crystal	space group	method	result
Tl2CrV2Se6	C2/m	r2SCAN	magnitude of the Cr spin magnetic moment with spin-orbit coupling 2.91 μ_B; magnitude of the V spin magnetic moment with spin-orbit coupling 1.72 μ_B; total spin moment M_spin with spin–orbit coupling (SOC) 6.07 μB per formula unit
Na₂FeU₂(C₂O₄)₆·4H₂O	P1̄	r²SCAN+U	magnitude of the Fe spin magnetic moment with spin-orbit coupling 3.54 μ_B; magnitude of the U spin magnetic moment with spin-orbit coupling 1.65 μ_B; total spin moment M_spin with spin–orbit coupling (SOC) 7.81 μB per formula unit
Tl₃NpV₂S₆	C2/m	r2SCAN	magnitude of the Np spin magnetic moment with spin-orbit coupling 2.98 μ_B; total spin moment M_spin with spin–orbit coupling (SOC) 7.86 μB per formula unit
LiGaPaBr₆	P3̄1c	r²SCAN+rVV10	magnitude of the Pa spin magnetic moment with spin-orbit coupling 0.90 μ_B; total spin moment M_spin with spin–orbit coupling (SOC) 0.93 μB per formula unit
LaBiZnFeO6	Pc	r²SCAN+U	magnitude of the Fe spin magnetic moment with spin-orbit coupling 3.77 μ_B
Y₂TaCo₂	Immm	r2SCAN	magnitude of the Co spin magnetic moment with spin-orbit coupling 0.74 μ_B
EuAl₂AmO₆	Imm2	r2SCAN	magnitude of the Eu spin magnetic moment with spin-orbit coupling 6.15 μ_B; magnitude of the Am spin magnetic moment with spin-orbit coupling 5.11 μ_B; total spin moment M_spin with spin–orbit coupling (SOC) 11.81 μB per formula unit
RaEuTa2O7	Immm	r2SCAN	magnitude of the Eu spin magnetic moment with spin-orbit coupling 6.58 μ_B